First-principles data

monoclinic RbCa2NpBr8 (P2/m, no. 10) by r²SCAN+U → size of the spin moment per neptunium atom with spin-orbit interaction included 3.65 μB, net spin moment with SOC 3.89 μB per formula unit
monoclinic K2TlCeCl6 (P21/c, no. 14) by r²SCAN+U → size of the spin moment per cerium atom with spin-orbit interaction included 0.98 μB, net spin moment with SOC 0.99 μB per formula unit